Calculated properties

r²SCAN predicts that CaLaPt4Sn2 (P-6m2) has a unit cell volume of 170.2 Å³ and a number of atoms in the cell of 8. MS2 gives Pd3Pb (Pm-3m) a unit cell volume of 65.76 Å³ and a number of atoms in the cell of 4. PBEsol predicts that marcasite-type FeSe2 (Pnnm) has a unit cell volume of 95.49 Å³, a number of atoms in the cell of 6 and a volume per atom of 15.91 Å³. PBE predicts that Nb5Si3 (I4/mcm) has a unit cell volume of 518.5 Å³ and a number of atoms in the cell of 32. r²SCAN+rVV10 gives C9H7ClN2O2 (No. 2) a unit cell volume (Z = 2) of 443.9 Å³ and a volume per atom of 10.57 Å³. HSE06 gives Ba2LaTaO6 (R-3) a unit cell volume (hexagonal axes) of 482.6 Å³ and a number of formula units Z of 3. SOGGA predicts that Hf2Al (No. 189) has a unit cell volume of 118.1 Å³ and a number of formula units Z of 2. PBEsol gives Sn3SiC4 (No. 215) a unit cell volume of 114.6 Å³ and a number of formula units Z of 1. HSE06+D3(BJ) gives ordered Mo0.5W0.5Te2 (No. 31) (remark: doubtful: the cell's symmetry or starting geometry may have kept it from a lower structure) a unit cell volume (12 atoms) of 282.1 Å³. r²SCAN predicts that PdCrO4 (Pmn21) has a unit cell volume (12 atoms) of 151.1 Å³ and a volume per atom of 12.59 Å³. HSE06 gives YCr2AlO6 (No. 146) a unit cell volume (hexagonal axes, 30 atoms) of 309.4 Å³. r²SCAN gives Li6Mn4As5 (C2) a unit cell volume (Z = 2) of 542.1 Å³.